formula	space group	system	method	result
NaTl3Cu4Te2O12	C2/m	at 300 K	r²SCAN	median group speed of heat-carrying modes in the direction of best heat conduction 1.2 km s⁻¹; median relaxation time τ of the heat carriers in the direction of maximum thermal conductivity 0.99 ps
BiGeTe3	P-31m	at 300 K	r2SCAN+rVV10	median group velocity v_g of the heat carriers in the most thermally resistive direction 0.77 km s⁻¹; τ_median of heat carriers along the axis of smallest κ 53 ps
Al2CaSe2S2	#66	at 600 K	r²SCAN	median group velocity v_g of the heat carriers in the most thermally resistive direction 1.7 km s⁻¹; τ_median of heat carriers along the axis of smallest κ 2.0 ps
ScLuRb2S4	#164	at 300 K	r2SCAN+rVV10	median group speed of heat-carrying modes in the direction of best heat conduction 1.6 km s⁻¹; median relaxation time τ of the heat carriers in the direction of maximum thermal conductivity 11 ps
FeCuSr2O3S	#129	at 300 K	r²SCAN	median group speed of heat-carrying modes in the direction of best heat conduction 1.9 km s⁻¹; median relaxation time τ of the heat carriers in the direction of maximum thermal conductivity 2.0 ps
PdCuTeO6	#15	at 300 K	r²SCAN	median group speed of heat-carrying modes in the direction of best heat conduction 2.6 km s⁻¹; median relaxation time τ of the heat carriers in the direction of maximum thermal conductivity 13 ps
Bi2Sr2Te5	#164	at 300 K	r2SCAN+rVV10	median group velocity v_g of the heat carriers in the most thermally resistive direction 0.74 km s⁻¹; τ_median of heat carriers along the axis of smallest κ 26 ps
manganese(II) metaphosphate (MnP2O6)	#15	at 300 K	r2SCAN+U	median speed of heat-carrying phonons 1.7 km s⁻¹
CmHBr2	#194	at 600 K	r2SCAN+rVV10	median group speed of heat-carrying modes in the direction of best heat conduction 1.8 km s⁻¹; median relaxation time τ of the heat carriers in the direction of maximum thermal conductivity 8.0 ps
Cu2WTe4	P-42m	at 300 K	r2SCAN+rVV10	median group speed of heat-carrying modes in the direction of best heat conduction 1.1 km s⁻¹; median relaxation time τ of the heat carriers in the direction of maximum thermal conductivity 28 ps
MoSeS	P-6m2	at 300 K	r2SCAN+rVV10	median group speed of heat-carrying modes in the direction of best heat conduction 2.9 km s⁻¹; median relaxation time τ of the heat carriers in the direction of maximum thermal conductivity 34 ps
Mn4CoO8	#12	at 600 K	r2SCAN+U	median group velocity v_g of the heat carriers in the most thermally resistive direction 2.0 km s⁻¹; τ_median of heat carriers along the axis of smallest κ 5.1 ps
Pt5Se4	#14	at 300 K	r²SCAN	median group speed of heat-carrying modes in the direction of best heat conduction 1.7 km s⁻¹; median relaxation time τ of the heat carriers in the direction of maximum thermal conductivity 35 ps
CaFe2O4-type Ho2BaO4	-	at 600 K	r²SCAN	median group velocity v_g of the heat carriers in the most thermally resistive direction 2.1 km s⁻¹; τ_median of heat carriers along the axis of smallest κ 11 ps
palladium selenite (PdSeO3)	#11	at 300 K	r2SCAN+rVV10	median group velocity v_g of the heat carriers in the most thermally resistive direction 1.2 km s⁻¹; τ_median of heat carriers along the axis of smallest κ 20 ps
Zn4P6ON12	#217	at 300 K	r²SCAN	median speed of heat-carrying phonons 4.1 km s⁻¹
Nb2Ba2O7	#36	at 300 K	r²SCAN	median group velocity v_g of the heat carriers in the most thermally resistive direction 3.0 km s⁻¹; τ_median of heat carriers along the axis of smallest κ 59 ps
CrSb2S6	#12	at 300 K	r2SCAN+rVV10	median group velocity v_g of the heat carriers in the most thermally resistive direction 1.6 km s⁻¹; τ_median of heat carriers along the axis of smallest κ 71 ps
Sc4N2S3	C2/m	at 300 K	r²SCAN	median group velocity v_g of the heat carriers in the most thermally resistive direction 2.5 km s⁻¹; τ_median of heat carriers along the axis of smallest κ 8.4 ps
NbNaS2	#194	at 300 K	r²SCAN	median group velocity v_g of the heat carriers in the most thermally resistive direction 1.7 km s⁻¹; τ_median of heat carriers along the axis of smallest κ 14 ps
1111-type FeCaAsF	-	at 600 K	r²SCAN	median group speed of heat-carrying modes in the direction of best heat conduction 1.8 km s⁻¹; median relaxation time τ of the heat carriers in the direction of maximum thermal conductivity 3.3 ps
AlAgP2S6	#5	at 300 K	r2SCAN+rVV10	median group velocity v_g of the heat carriers in the most thermally resistive direction 1.5 km s⁻¹; τ_median of heat carriers along the axis of smallest κ 33 ps
Cu2CrS4	I-42m	at 300 K	r2SCAN+rVV10	median group velocity v_g of the heat carriers in the most thermally resistive direction 1.4 km s⁻¹; τ_median of heat carriers along the axis of smallest κ 41 ps
CaGa2Te4	Cccm	at 300 K	r2SCAN+rVV10	median group speed of heat-carrying modes in the direction of best heat conduction 1.4 km s⁻¹; median relaxation time τ of the heat carriers in the direction of maximum thermal conductivity 10 ps
Ba2Ca2Sb2O	I4/mmm	at 600 K	r2SCAN+rVV10	median group speed of heat-carrying modes in the direction of best heat conduction 2.1 km s⁻¹; median relaxation time τ of the heat carriers in the direction of maximum thermal conductivity 5.7 ps
WZn2AgO6	#1	at 300 K	r²SCAN	median group speed of heat-carrying modes in the direction of best heat conduction 1.8 km s⁻¹; median relaxation time τ of the heat carriers in the direction of maximum thermal conductivity 8.1 ps
Zr2O9As2	#12	at 300 K	r²SCAN	median group velocity v_g of the heat carriers in the most thermally resistive direction 2.0 km s⁻¹; τ_median of heat carriers along the axis of smallest κ 10 ps
beta-MgCl2	P-3m1	at 300 K	r2SCAN+rVV10	median group speed of heat-carrying modes in the direction of best heat conduction 2.6 km s⁻¹; median relaxation time τ of the heat carriers in the direction of maximum thermal conductivity 4.2 ps
HfMnSr2S5	#36	at 300 K	r²SCAN	median group speed of heat-carrying modes in the direction of best heat conduction 1.5 km s⁻¹; median relaxation time τ of the heat carriers in the direction of maximum thermal conductivity 5.3 ps
CaLaO(BO3)	Pnma	at 300 K	r²SCAN	median group speed of heat-carrying modes in the direction of best heat conduction 2.2 km s⁻¹
AlGaMnO4	#63	at 300 K	r2SCAN+U	median group velocity v_g of the heat carriers in the most thermally resistive direction 2.5 km s⁻¹; τ_median of heat carriers along the axis of smallest κ 12 ps
MgSbAsO6	#163	at 300 K	r²SCAN	median group speed of heat-carrying modes in the direction of best heat conduction 3.3 km s⁻¹; median relaxation time τ of the heat carriers in the direction of maximum thermal conductivity 12 ps